Computed values

* GeRuSe [Pmn21]: DFT-r2SCAN (remark: signs depend on the cell's orientation) Pockels coefficient r33 3.81 pm/V, Pockels coefficient r51 2.40 pm/V, Pockels coefficient r13 1.75 pm/V, Pockels coefficient r42 0.44 pm/V, Pockels coefficient r23 0.39 pm/V
* NbO2F (niobium dioxyfluoride) [Cc]: DFT-r2SCAN (remark: signs depend on the cell's orientation) Pockels coefficient r11 -62.2 pm/V, Pockels coefficient r33 -33.0 pm/V, Pockels coefficient r51 -26.3 pm/V, Pockels coefficient r21 -23.1 pm/V, Pockels coefficient r23 -16.9 pm/V, Pockels coefficient r53 -15.9 pm/V